r2SCAN+U gives magnesium manganese silicate olivine a maximum phonon wavenumber of 1047 cm-1, a highest Γ-point LO phonon wavenumber of 1047 cm-1, a phonon band center of 436 cm-1, a TD derived from the average phonon frequency of 837 K, a max. phononic bandgap width of 194 cm-1 and a zero-point vibrational energy (ZPVE) of 81.1 meV/atom.

r2SCAN+rVV10 predicts that AgHg₂InS₄ (I4̄2m, #121) (remark: may be too low, without LO-TO splitting) has a maximum phonon wavenumber of 325 cm-1.

r2SCAN meta-GGA gives Ag₂HgSiS₄ (I4̄2m, #121) a maximum phonon wavenumber of 523 cm-1, a highest Γ-point LO phonon wavenumber of 523 cm-1, a phonon band center of 198 cm-1, a TD derived from the average phonon frequency of 379 K, a max. phononic bandgap width of 91 cm-1 and a zero-point vibrational energy (ZPVE) of 36.7 meV/atom.

r2SCAN meta-GGA predicts that BaSrPtO₃ (C2/m, #12) has a maximum phonon wavenumber of 722 cm-1, a highest Γ-point LO phonon wavenumber of 692 cm-1, a phonon band center of 242 cm-1, a TD derived from the average phonon frequency of 464 K, a max. phononic bandgap width of 69 cm-1 and a zero-point vibrational energy (ZPVE) of 45.0 meV/atom.

r2SCAN meta-GGA predicts that CaHf(BO₃)₂ (R3̄, #148) has a maximum phonon wavenumber of 1398 cm-1, a highest Γ-point LO phonon wavenumber of 1398 cm-1, a phonon band center of 517 cm-1, a TD derived from the average phonon frequency of 991 K, a max. phononic bandgap width of 240 cm-1 and a zero-point vibrational energy (ZPVE) of 96.1 meV/atom.

r2SCAN+U+rVV10 gives CoO₂ (cobalt dioxide) (C2/m, #12) a maximum phonon wavenumber of 715 cm-1, a highest Γ-point LO phonon wavenumber of 715 cm-1, a phonon band center of 455 cm-1, a TD derived from the average phonon frequency of 874 K, a max. phononic bandgap width of 0 cm-1 and a zero-point vibrational energy (ZPVE) of 84.7 meV/atom.

r2SCAN+rVV10 gives RbK₃Au₂As₂ (Pm, #6) a maximum phonon wavenumber of 228 cm-1, a highest Γ-point LO phonon wavenumber of 228 cm-1, a phonon band center of 101 cm-1, a TD derived from the average phonon frequency of 194 K, a max. phononic bandgap width of 8 cm-1 and a zero-point vibrational energy (ZPVE) of 18.8 meV/atom.

r2SCAN meta-GGA gives Rh2Si (Pnma) a maximum phonon wavenumber of 383 cm-1, a phonon band center of 213 cm-1, a TD derived from the average phonon frequency of 408 K, a max. phononic bandgap width of 22 cm-1, a zero-point vibrational energy (ZPVE) of 39.6 meV/atom and a specific isochoric heat capacity cv at T = 298 K of 0.290 J/(g K).

r2SCAN meta-GGA predicts that fergusonite lanthanum niobate has a maximum phonon wavenumber of 827 cm-1, a highest Γ-point LO phonon wavenumber of 827 cm-1, a phonon band center of 340 cm-1, a TD derived from the average phonon frequency of 653 K, a max. phononic bandgap width of 97 cm-1 and a zero-point vibrational energy (ZPVE) of 63.3 meV/atom.

r2SCAN+rVV10 predicts that La₃MnGaSe₇ (P6₃, #173) has a maximum phonon wavenumber of 275 cm-1, a highest Γ-point LO phonon wavenumber of 275 cm-1, a phonon band center of 132 cm-1, a TD derived from the average phonon frequency of 253 K, a max. phononic bandgap width of 32 cm-1 and a zero-point vibrational energy (ZPVE) of 24.5 meV/atom.

r2SCAN+U+rVV10 gives Rb2LiNiCl6 (P-3m1) (remark: may be too low, without LO-TO splitting) a maximum phonon wavenumber of 357 cm-1.

r2SCAN+rVV10 predicts that PbCPH₆Cl₃ (Pm, #6) has a maximum phonon wavenumber of 3146 cm-1 and a highest Γ-point LO phonon wavenumber of 3146 cm-1.